When Sc4MgRu (space group No. 123) is calculated with r2SCAN (remark: metallic, and in good metals electrons carry most of the heat), the bulk over shear modulus is 1.73, the longitudinal sound speed is 5.54 km/s, the transverse sound speed is 3.16 km/s, the mean sound speed is 3.51 km/s, the Debye temperature is 375 K and the minimum lattice thermal conductivity is 0.85 W/(m K). When SrSc2O4 (space group Cmcm) is calculated with r2SCAN, the bulk over shear modulus is 1.80, the longitudinal sound speed is 7.69 km/s, the transverse sound speed is 4.34 km/s, the mean sound speed is 4.83 km/s, the Debye temperature is 618 K and the minimum lattice thermal conductivity is 1.7 W/(m K). We ran r2SCAN on TiTa3Fe8 (space group No. 160) (remark: metallic, and in good metals electrons carry most of the heat) and found that its bulk over shear modulus is 1.79, its longitudinal sound speed is 5.44 km/s, its transverse sound speed is 3.08 km/s, its mean sound speed is 3.42 km/s, its Debye temperature is 430 K and its minimum lattice thermal conductivity is 1.1 W/(m K). When ThTaN3 (space group Pm-3m) is calculated with r2SCAN, the bulk over shear modulus is 1.72, the longitudinal sound speed is 6.35 km/s, the transverse sound speed is 3.64 km/s, the mean sound speed is 4.04 km/s, the Debye temperature is 508 K and the minimum lattice thermal conductivity is 1.4 W/(m K). We ran r²SCAN+U on NiIn2GeO6 (space group No. 146) and found that its bulk over shear modulus is 2.17, its longitudinal sound speed is 6.46 km/s, its transverse sound speed is 3.45 km/s, its mean sound speed is 3.85 km/s, its Debye temperature is 516 K and its minimum lattice thermal conductivity is 1.5 W/(m K). We ran r2SCAN on YPd6Cu (space group No. 123) (remark: metallic, and in good metals electrons carry most of the heat) and found that its bulk over shear modulus is 3.52, its longitudinal sound speed is 4.49 km/s, its transverse sound speed is 2.04 km/s, its mean sound speed is 2.30 km/s, its Debye temperature is 273 K and its minimum lattice thermal conductivity is 0.76 W/(m K). We ran r2SCAN on LaZn3P3 (space group No. 176) and found that its bulk over shear modulus is 1.96, its longitudinal sound speed is 4.81 km/s, its transverse sound speed is 2.65 km/s, its mean sound speed is 2.96 km/s, its Debye temperature is 312 K and its minimum lattice thermal conductivity is 0.71 W/(m K). When ordered Hg0.25Zn0.75Se (space group No. 31) is calculated with r²SCAN+rVV10, the bulk over shear modulus is 2.66, the longitudinal sound speed is 3.93 km/s, the transverse sound speed is 1.97 km/s, the mean sound speed is 2.21 km/s, the Debye temperature is 228 K and the minimum lattice thermal conductivity is 0.53 W/(m K). When CaSi2O5 (space group P-1) is calculated with r2SCAN, the bulk over shear modulus is 1.63, the longitudinal sound speed is 8.34 km/s, the transverse sound speed is 4.85 km/s, the mean sound speed is 5.38 km/s, the Debye temperature is 736 K and the minimum lattice thermal conductivity is 2.1 W/(m K). We ran r2SCAN on Pr2Fe2O3S2 (space group I4/mmm) and found that its bulk over shear modulus is 1.95, its longitudinal sound speed is 5.27 km/s, its transverse sound speed is 2.91 km/s, its mean sound speed is 3.24 km/s, its Debye temperature is 383 K and its minimum lattice thermal conductivity is 0.97 W/(m K). When Sc3PdAl12 (space group P4/mmm) is calculated with r2SCAN (remark: metallic, and in good metals electrons carry most of the heat), the bulk over shear modulus is 1.37, the longitudinal sound speed is 7.45 km/s, the transverse sound speed is 4.53 km/s, the mean sound speed is 5.00 km/s, the Debye temperature is 584 K and the minimum lattice thermal conductivity is 1.4 W/(m K). When Sc6NbTe2 (space group No. 189) is calculated with r2SCAN (remark: metallic, and in good metals electrons carry most of the heat), the bulk over shear modulus is 1.76, the longitudinal sound speed is 4.80 km/s, the transverse sound speed is 2.73 km/s, the mean sound speed is 3.04 km/s, the Debye temperature is 316 K and the minimum lattice thermal conductivity is 0.70 W/(m K). When BiCr2IrO8 (space group Cmmm) is calculated with r²SCAN+U, the bulk over shear modulus is 2.07, the longitudinal sound speed is 6.60 km/s, the transverse sound speed is 3.57 km/s, the mean sound speed is 3.99 km/s, the Debye temperature is 534 K and the minimum lattice thermal conductivity is 1.5 W/(m K). When BaSr2Au4 (space group Immm) is calculated with r2SCAN (remark: metallic, and in good metals electrons carry most of the heat), the bulk over shear modulus is 2.35, the longitudinal sound speed is 2.84 km/s, the transverse sound speed is 1.48 km/s, the mean sound speed is 1.66 km/s, the Debye temperature is 160 K and the minimum lattice thermal conductivity is 0.34 W/(m K). We ran r2SCAN on Sr2RhInN (space group No. 123) (remark: metallic, and in good metals electrons carry most of the heat) and found that its bulk over shear modulus is 2.73, its longitudinal sound speed is 4.04 km/s, its transverse sound speed is 2.00 km/s, its mean sound speed is 2.25 km/s, its Debye temperature is 234 K and its minimum lattice thermal conductivity is 0.55 W/(m K). When CaLaBiFeO6 (space group No. 7) is calculated with r²SCAN+U, the bulk over shear modulus is 2.47, the longitudinal sound speed is 5.84 km/s, the transverse sound speed is 3.00 km/s, the mean sound speed is 3.36 km/s, the Debye temperature is 421 K and the minimum lattice thermal conductivity is 1.2 W/(m K). When Y2RuIrZn (space group Imm2) is calculated with r2SCAN (remark: metallic, and in good metals electrons carry most of the heat), the bulk over shear modulus is 2.99, the longitudinal sound speed is 4.36 km/s, the transverse sound speed is 2.10 km/s, the mean sound speed is 2.36 km/s, the Debye temperature is 259 K and the minimum lattice thermal conductivity is 0.65 W/(m K). We ran r2SCAN on Sc2Zn2Sn (space group No. 127) (remark: metallic, and in good metals electrons carry most of the heat) and found that its bulk over shear modulus is 1.51, its longitudinal sound speed is 5.22 km/s, its transverse sound speed is 3.09 km/s, its mean sound speed is 3.43 km/s, its Debye temperature is 379 K and its minimum lattice thermal conductivity is 0.88 W/(m K). We ran r2SCAN on SnB2S4 (space group P21/c) and found that its bulk over shear modulus is 1.67, its longitudinal sound speed is 4.50 km/s, its transverse sound speed is 2.59 km/s, its mean sound speed is 2.88 km/s, its Debye temperature is 322 K and its minimum lattice thermal conductivity is 0.76 W/(m K). When Ti8IrPd3 (space group No. 123) is calculated with r2SCAN (remark: metallic, and in good metals electrons carry most of the heat), the bulk over shear modulus is 2.28, the longitudinal sound speed is 5.69 km/s, the transverse sound speed is 2.99 km/s, the mean sound speed is 3.35 km/s, the Debye temperature is 397 K and the minimum lattice thermal conductivity is 1.0 W/(m K). We ran r2SCAN on Co2Ni7 (space group No. 162) (remark: metallic, and in good metals electrons carry most of the heat) and found that its bulk over shear modulus is 2.07, its longitudinal sound speed is 6.30 km/s, its transverse sound speed is 3.42 km/s, its mean sound speed is 3.81 km/s, its Debye temperature is 518 K and its minimum lattice thermal conductivity is 1.5 W/(m K). When LaRuGa3 (space group No. 221) is calculated with r2SCAN (remark: metallic, and in good metals electrons carry most of the heat), the bulk over shear modulus is 1.90, the longitudinal sound speed is 4.81 km/s, the transverse sound speed is 2.68 km/s, the mean sound speed is 2.98 km/s, the Debye temperature is 333 K and the minimum lattice thermal conductivity is 0.79 W/(m K). When La3RhO7 (space group No. 63) is calculated with r2SCAN, the bulk over shear modulus is 2.20, the longitudinal sound speed is 5.40 km/s, the transverse sound speed is 2.87 km/s, the mean sound speed is 3.21 km/s, the Debye temperature is 393 K and the minimum lattice thermal conductivity is 1.0 W/(m K). When NbVB (space group No. 139) is calculated with r2SCAN (remark: metallic, and in good metals electrons carry most of the heat), the bulk over shear modulus is 1.76, the longitudinal sound speed is 7.76 km/s, the transverse sound speed is 4.41 km/s, the mean sound speed is 4.91 km/s, the Debye temperature is 637 K and the minimum lattice thermal conductivity is 1.8 W/(m K). We ran r2SCAN on Ba2ZrTiO6 (space group No. 225) and found that its bulk over shear modulus is 1.60, its longitudinal sound speed is 7.16 km/s, its transverse sound speed is 4.18 km/s, its mean sound speed is 4.64 km/s, its Debye temperature is 576 K and its minimum lattice thermal conductivity is 1.5 W/(m K). When Mg3Pt4In (space group No. 139) is calculated with r2SCAN (remark: metallic, and in good metals electrons carry most of the heat), the bulk over shear modulus is 2.06, the longitudinal sound speed is 4.37 km/s, the transverse sound speed is 2.37 km/s, the mean sound speed is 2.65 km/s, the Debye temperature is 313 K and the minimum lattice thermal conductivity is 0.80 W/(m K). When sodium iron double molybdate (space group No. 15) is calculated with r²SCAN+U, the bulk over shear modulus is 1.84, the longitudinal sound speed is 4.24 km/s, the transverse sound speed is 2.38 km/s, the mean sound speed is 2.65 km/s, the Debye temperature is 321 K and the minimum lattice thermal conductivity is 0.83 W/(m K). We ran r2SCAN on CaPdPtIn5 (space group Imm2) (remark: metallic, and in good metals electrons carry most of the heat) and found that its bulk over shear modulus is 2.62, its longitudinal sound speed is 3.61 km/s, its transverse sound speed is 1.82 km/s, its mean sound speed is 2.04 km/s, its Debye temperature is 213 K and its minimum lattice thermal conductivity is 0.50 W/(m K). When MgAlON (space group No. 29) is calculated with r2SCAN, the bulk over shear modulus is 1.93, the longitudinal sound speed is 9.47 km/s, the transverse sound speed is 5.24 km/s, the mean sound speed is 5.84 km/s, the Debye temperature is 780 K and the minimum lattice thermal conductivity is 2.2 W/(m K). When La3Pt4Cu2 (space group No. 12) is calculated with r2SCAN (remark: metallic, and in good metals electrons carry most of the heat), the bulk over shear modulus is 5.52, the longitudinal sound speed is 3.37 km/s, the transverse sound speed is 1.29 km/s, the mean sound speed is 1.46 km/s, the Debye temperature is 155 K and the minimum lattice thermal conductivity is 0.42 W/(m K). When Ca2RhIr3Sn4 (space group No. 115) is calculated with r2SCAN (remark: metallic, and in good metals electrons carry most of the heat), the bulk over shear modulus is 4.60, the longitudinal sound speed is 3.98 km/s, the transverse sound speed is 1.64 km/s, the mean sound speed is 1.85 km/s, the Debye temperature is 198 K and the minimum lattice thermal conductivity is 0.52 W/(m K). When CeRhSb (space group Pnma) is calculated with r2SCAN (remark: metallic, and in good metals electrons carry most of the heat), the bulk over shear modulus is 2.59, the longitudinal sound speed is 4.10 km/s, the transverse sound speed is 2.07 km/s, the mean sound speed is 2.32 km/s, the Debye temperature is 245 K and the minimum lattice thermal conductivity is 0.57 W/(m K).